NiP2O6 (P-31m) by SevenNet-0 (machine-learned potential) (remark: not the ground state) -> unit cell volume (9 atoms) 80.25 Å³
Ga1 In3 S1 Se3 (P3m1) by PBE+D3(BJ) -> conventional cell volume 217.9 Å³, number of formula units Z 1
Ga1 In1 Zr2 (P4/mmm) by hybrid DFT (HSE06) -> volume of the unit cell 80.89 Å³, number of formula units Z 1
In2 Lu6 N1 (Fm-3m) by vdW-DF-cx -> cell volume 811.6 Å³, number of formula units Z 4
Cu2 Ge1 S2 Se2 Zn1 (Pmn2_1) by DFT (r2SCAN) -> conventional cell volume 321.6 Å³, number of atoms in the cell 16
rutile HfO2 (P42/mnm) by PET-MAD-S 1.6+D3(BJ) (machine-learned potential) -> volume of the unit cell (Z = 2) 74.73 Å³
Hf1 N3 Nb1 Ti1 (P3m1) by PET-OMat-S (machine-learned potential) -> volume of the unit cell (6 atoms) 64.86 Å³
Y2Pd5Si2 (P4/mmm) by DFT (r2SCAN) -> volume of the conventional unit cell 153.5 Å³, number of atoms in the cell 9, volume per atom 17.06 Å³
Ga1 O1 P1 S2 Se1 (P1) by DFT-LDA -> cell volume V (6 atoms) 121.7 Å³
Bi1 In1 La1 Se4 Tl1 (P2/m) by PET-MAD-S 1.6 (machine-learned potential) -> volume of the unit cell (8 atoms) 247.6 Å³, volume per atom 30.94 Å³
Pb4 S1 Se2 Te1 (R3m) by SevenNet-l3i5 (machine-learned potential) -> cell volume V (hexagonal axes) 733.7 Å³, number of formula units Z 3
SrNiPdSi (P-6m2) by SOGGA -> volume of the conventional unit cell (8 atoms) 153.7 Å³, volume per atom 19.21 Å³
Ag1 N1 O3 (R3m) by hybrid DFT (HSE06) -> volume of the conventional unit cell (hexagonal axes) 198.9 Å³, number of atoms in the cell 15
Ag1 Cu2 S4 Sb1 (I-42m) by DFT (r2SCAN) -> unit cell volume 333.3 Å³, number of atoms in the cell 16
Be1 Li1 P1 (R-3m) by r²SCAN+rVV10 -> volume of the unit cell (hexagonal axes) 239.6 Å³, number of formula units Z 6
Mo1 S4 Ta1 (Pm) by r²SCAN+rVV10 -> unit cell volume 112.2 Å³, number of formula units Z 1